First-principles data

r2SCAN run on a-Ni50Zr50 (at.%) (remark: a learned potential made the glass) finished: mass density = 7.53 g/cm³
HSE06 run on VO(H2PO4)2 (space group P4/ncc) finished: max. abs. magnetic moment per V atom (within atomic spheres) = 0.73 μ_B, max. abs. magnetic moment per O atom (within atomic spheres) = 0.11 μ_B
r2SCAN run on Ba2PtHfO6 (space group P63/mmc) finished: ρ = 8.63 g/cm³, cohesion energy = 6.03 eV per atom
HSE06 with spin–orbit coupling run on CaBi2O6 (space group P-31m), CB electrons finished: maximum power factor per unit relaxation time (PF/τ) at 300 K = 2.5 ×10¹⁰ W/(m K² s), maximum power factor per unit relaxation time (PF/τ) at 600 K = 6.9 ×10¹⁰ W/(m K² s), maximum power factor per unit relaxation time (PF/τ) at 900 K = 12 ×10¹⁰ W/(m K² s)
HSE06 run on CsRb2Cd2Cl7 (space group I4/mmm) finished: calculated bandgap energy = 3.90 eV
r2SCAN with HSE06 band edges run on Er3CuSnS7 (space group P63), H_i defect, growth conditions most conducive to defect formation finished: energy of formation for net charge +1 with the electron chemical potential at the VBM = 0.24 eV, energy of formation for net charge -1 with the electron chemical potential at the VBM = 3.92 eV
r2SCAN+rVV10 run on SrLa4Te5 (space group C2/m) finished: perceptual lightness L* = 46, redness (a*) = 14, CIELAB yellow-blue coordinate b* = 2, chroma C* = 14
r2SCAN+rVV10 run on Pnma NiSi(011) on R-3m YOF(0001) (remark: this method failed a lab check: work of separation) finished: work per unit area to separate the interface into two free surfaces = 0.443 J/m²
r2SCAN run on Sc2Al (space group P63/mmc) finished: largest local moment = 0.31 μ_B, saturation magnetisation μ_0M_s = 0.14 T, absolute DOS spin polarization at EF = 53 %, energetic preference for ferromagnetism over the lowest-lying alternative ordering = 8 meV per magnetic atom
r2SCAN run on Cs2VO4H (space group Cmc21) finished: energy above the hull (EAH) = 69 meV/atom, cohesion energy = 4.61 eV per atom, ρ = 3.68 g/cm³
the study of doping limits (r2SCAN, against HSE06's band edges) run on Hg2GeSiP4 (space group I-4) finished: n-type doping limit below the conduction band minimum = 0.13 eV, E_pin(p-type) − E_VBM = 0.18 eV, larger of the n-type and p-type doping limits = 0.18 eV
r2SCAN run on Ti5NbCo6 (space group C2/m), Cu_Co defect (next to 5 Co, 2 Nb and 6 Ti), 1/12 substitution finished: DOS near EF (about ±0.4 eV) = 0.854 states/eV per atom
r2SCAN run on Pd5InAl4 (space group P4/mmm) finished: unscreened free-electron (Drude) plasma energy = 7.50 eV, minimum unscreened plasma energy over polarizations = 6.68 eV, ħω of the lowest plasmon = 17.10 eV, plasmonic figure of merit −ε′/ε″ at 633 nm = 2.4, fraction of incident sunlight absorbed by an opaque specimen = 28 %, T_vis of a 10 nm film = 59 %
r2SCAN+U+rVV10 run on Cs2WI2Cl4 (space group I4/mmm) finished: enthalpy of formation = -1.46 eV per atom
r2SCAN+rVV10 run on BaCaTe2 (space group C2/m) finished: electron density-of-states effective mass = 0.71 mₑ, effective DOS Nc (T = 300 K) = 1.5e+19 cm^-3, energy difference between the first and second conduction bands = 0.69 eV, valence-band hole effective mass = 0.63 mₑ, hole DOS mass mdh = 0.71 mₑ, 300 K effective density of valence-band states NV = 1.5e+19 cm^-3
r2SCAN run on La2OSeF2 (space group R-3m), (0001) face, F-terminated, with F and La beneath finished: γ_surf = 0.66 J/m²
r2SCAN+rVV10 shifted to the HSE06 gap run on C2H9BKN (space group P21/c) finished: static refractive index n(0) = 1.56, ε∞ = 2.44, refractive index at a wavelength of 589 nm = 1.58, birefringence in the long-wavelength limit = 0.023, birefringence at 589 nm = 0.027, Vd = 47
r2SCAN+rVV10 run on P213 CoSi(100) on Pm-3m NbO(100) finished: work per unit area to separate the interface into two free surfaces = 4.33 J/m², minimum atom–atom distance between film and substrate = 2.41 Å, work function of the film minus that of the substrate = 1.25 eV
r2SCAN+rVV10 run on melt-quenched amorphous Si0.63Al0.37O1.343N0.315 (remark: a learned potential made the glass) finished: mass density = 2.67 g/cm³
r2SCAN+rVV10 run on Cs2SnSb2S6 (space group P-3) finished: enthalpy of formation = -0.81 eV per atom
r2SCAN run on CsGa3(SeO3)2F6 (space group P63mc) finished: NN Se–O separation = 1.70 Å, NN Ga–O separation = 1.89 Å, NN Ga–F separation = 1.93 Å, NN Cs–F separation = 3.17 Å
r2SCAN run on Sc2ZrCu4Ge4 (space group Immm) finished: perceptual lightness L* = 77, redness (a*) = -2, CIELAB yellow-blue coordinate b* = 1, chroma C* = 2
r2SCAN run on alpha-Zn2V2O7 (space group C2/c), Vac_O[0] defect, 8f site at (0.22, 0.42, 0.11), O-rich conditions finished: unrelaxed formation energy E_f = 5.24 eV, change in net magnetic moment = 0.0 μ_B
r2SCAN run on Mg8Pt2Cu (space group Immm) finished: Re εr at 633 nm wavelength = -11, dielectric loss factor ε″ at 633 nm wavelength = 12
r2SCAN run on TiSnO4 (space group I-4m2), 600 K finished: heat-carrier mean free path (median) = 7.6 nm, median vg (heat carriers) = 3.3 km s⁻¹, median τph (heat carriers) = 1.9 ps
r2SCAN+rVV10 run on Sr2SeS (space group R-3m) finished: average on-site force constant of Sr = 82 N/m, average on-site force constant of Se = 81 N/m, average on-site force constant of S = 76 N/m
r2SCAN+rVV10 run on CrGeOS (space group R3m) finished: ρ = 4.76 g/cm³
r2SCAN run on Sr2Pd4InSn3 (space group P-4m2) finished: NN Pd–Sn separation = 2.66 Å, NN Pd–In separation = 2.72 Å, NN Sr–Pd separation = 3.51 Å
r2SCAN run on RhIr3Ge4 (space group Pm) finished: mean Bader effective charge QB of Rh = -0.36 e, mean Bader effective charge QB of Ir = -0.64 e, mean Bader effective charge QB of Ge = 0.57 e
r2SCAN+rVV10 run on In2Bi (space group I4/mmm) finished: imaginary part of the interband dielectric function at 3 eV = 12, imaginary part of the interband dielectric function at 5 eV = 2.2
r2SCAN run on CaB2C2 (space group I4/mcm) finished: vibrational contribution to the free energy at 50 K = 115 meV/atom, vibrational contribution to the free energy at 100 K = 114 meV/atom, vibrational contribution to the free energy at 200 K = 110 meV/atom, vibrational contribution to the free energy at 298 K = 101 meV/atom, vibrational contribution to the free energy at 600 K = 47 meV/atom, vibrational contribution to the free energy at 1000 K = -73 meV/atom
r2SCAN+U run on LuMnO3 (space group Pnma) finished: pressure coefficient of the band gap dE_g/dP = -19.7 meV/GPa, calculated bandgap volume deformation potential αV = 3.58 eV, calculated V(∂Eg^dir/∂V) = 3.56 eV, d ln μ/d ln V of the magnetic moment μ = 0.16, bulk modulus = 181 GPa